First-principles data

| formula | space group | case | functional | remark | result |
|---|---|---|---|---|---|
| Sr2MgCu6Zn | C2/m | - | r2SCAN meta-GGA | - | magnitude of e²qQ/h at the Mg site 14.1 MHz; highest Mg NQR frequency 4.22 MHz; electric field gradient Vzz at Zn -7.53 ×10²¹ V/m²; zinc electric field gradient (EFG) asymmetry parameter 0.04; magnitude of e²qQ/h at the Zn site 22.2 MHz; highest Zn NQR frequency 6.66 MHz |
| KNa3WO5 | C2/m | electrons | HSE06 + SOC | The electrons are so heavy that they may hop rather than move in bands, which the calculation assumes | S at carrier concentration 1e+18 cm⁻³ and T = 900 K -829 uV/K; S at carrier concentration 1e+19 cm⁻³ and T = 900 K -630 uV/K; S at carrier concentration 1e+20 cm⁻³ and T = 900 K -432 uV/K; S at carrier concentration 1e+21 cm⁻³ and T = 900 K -232 uV/K |
| B3N3Cl6 | R3 | - | r²SCAN+rVV10 | - | shortest B–N bond length 1.44 Å; shortest N–Cl bond length 1.71 Å; shortest B–Cl bond length 1.74 Å |
| tetragonal ordered Hf₀.₇₅Zr₀.₂₅O₂ | #121 | aluminum-on-zirconium substitution (Al_Zr) | r²SCAN with HSE06 band edges | - | (+/-) CTL above the VBM 1.37 eV; (+/-) CTL below the CBM 4.78 eV |
| WMoC (W fraction 0.5) | #187 | disordered solid solution | r2SCAN meta-GGA | - | average W–C bond length 2.19 Å; average Mo–C bond length 2.20 Å |
| trigonal SiTe₃Y | #162 | n-type carriers | r²SCAN + SOC | The undoped crystal's own electrons and holes change the coefficient by 10 μV/K or more up to 10¹⁸ per cm³ at 900 K, and the second set's often at heavier doping and lower temperature too. Those values hang on the gap, and on giving electrons and holes the same relaxation time. r2SCAN usually makes a gap too narrow. HSE06 gives these bands a gap of 1.21 eV | maximum PF/τ at 300 K 9.6 ×10¹⁰ W/(m K² s); maximum PF/τ at 600 K 24 ×10¹⁰ W/(m K² s); maximum PF/τ at 900 K 36 ×10¹⁰ W/(m K² s) |
| HfPtCuZn | F-43m | - | r2SCAN meta-GGA | - | unscreened intraband plasma energy 5.04 eV; position of the lowest plasmon resonance 14.44 eV; −ε′/ε″ (633 nm) 0.65; solar energy absorption of an opaque layer 43 %; daylight transmittance of a 10 nm film 50 %; ⟨ε2^inter⟩ (800–2500 nm) 31 |
| cubic Cs₂O₆PuSr | #225 | - | r2SCAN meta-GGA | - | shear modulus 34.1 GPa; Young's modulus 87.5 GPa; Poisson coefficient 0.28; calculated density 6.29 g/cc; bulk modulus 66.6 GPa; AU 0.09 |
| a-Hf₀.₃₃Ta₀.₃Al₀.₂₇La₀.₁O₁.₉₆₅ | - | - | r²SCAN+rVV10 | a learned potential made the glass | mass density (ρ) 7.399 g/cc; Young's modulus 123.255 GPa; mean cation coordination number 5.925; average bond distance 2.065 Å; formation energy -3.396 eV per atom |
| tetragonal MoRuTi₆ | #139 | - | r2SCAN meta-GGA | - | magnitude of e²qQ/h at the Ru site 17.0 MHz; highest Ru NQR frequency 5.10 MHz |
| monoclinic Br₅CuMn | #15 | - | r²SCAN+U+rVV10 | - | formation energy per atom -0.63 eV per atom |
| CsLuS2 | P63/mmc | at 600 K | r²SCAN+rVV10 | - | intragrain lattice thermal conductivity along a for a grain size of 100 nm 1.9 W/m-K; grain-interior phonon thermal conductivity parallel to b at 100 nm grain size 1.9 W/m-K; lattice thermal conductivity along the c axis within a single 100 nm grain 1.0 W/m-K |
| orthorhombic AuCu₅Ga₂Zn | #36 | - | r2SCAN meta-GGA | - | formation energy per atom -0.06 eV per atom |
| cubic AlCoCuHf | #216 | - | r2SCAN meta-GGA | - | largest spin magnetic moment in an atom-centered sphere 1.38 μB |
| monoclinic C₆H₂Cl₃OTl | #15 | - | r²SCAN+rVV10 | - | K/μ 1.98; longitudinal elastic wave velocity (vl) 2.69 km s⁻¹; transverse speed of sound 1.48 km s⁻¹; Debye-averaged speed of sound 1.65 km s⁻¹; Debye characteristic temperature 199 K; minimum lattice thermal conductivity 0.52 W/m-K |
| In2AlN3 | Cmc21 | - | HSE06 hybrid DFT | - | calculated band gap 2.06 eV |